{"compound": "vacancy-ordered double perovskite Cs2WCl6", "space_group": "Fm-3m", "method": "DFT-PBEsol", "cell volume V [Å³]": 1043, "number of atoms in the cell": 36}
{"compound": "K2Li2SeTe", "space_group": "P4mm", "method": "HSEsol+SOC", "unit cell volume (6 atoms) [Å³]": 158.0}
{"compound": "MgTl2P2", "space_group": "P6_3/mmc", "method": "r2SCAN+rVV10", "conventional cell volume [Å³]": 238.1, "number of atoms in the cell": 10, "volume per atom [Å³]": 23.81}
{"compound": "IrCo2Ni2Al5", "space_group": "R3m", "method": "PET-OMat-S (machine-learned potential)", "volume of the unit cell (hexagonal axes) [Å³]": 370.0, "number of formula units Z": 3, "volume per atom [Å³]": 12.33}
{"compound": "K3AuSeS", "space_group": "R3c", "method": "DFT-PBEsol", "conventional cell volume (hexagonal axes, Z = 6) [Å³]": 1170}
{"compound": "In2V2O7", "space_group": "C2/m", "method": "r2SCANh", "unit cell volume [Å³]": 290.6, "number of atoms in the cell": 22}
{"compound": "CsCl-type TaW", "method": "rev-vdW-DF2", "cell volume [Å³]": 33.47, "number of atoms in the cell": 2, "volume per atom [Å³]": 16.73}
{"compound": "MnFe2", "space_group": "Fmmm", "method": "DFT-PBEsol", "cell volume V (Z = 4) [Å³]": 128.4, "volume per atom [Å³]": 10.70}
{"compound": "HgZn5S3Te3", "space_group": "P3m1", "method": "vdW-DF3-opt1", "cell volume V [Å³]": 295.6, "number of formula units Z": 1}
{"compound": "Ag2MnInO4", "space_group": "C2/m", "method": "DFT-PBEsol", "unit cell volume [Å³]": 212.6, "number of atoms in the cell": 16}
{"compound": "VMo", "space_group": "Pm-3m", "method": "DFT-PBEsol", "conventional cell volume [Å³]": 28.01, "number of formula units Z": 1}
{"compound": "Ba4MnPa3O12", "space_group": "Im-3m", "method": "DFT-r2SCAN", "unit-cell volume (40 atoms) [Å³]": 677.6}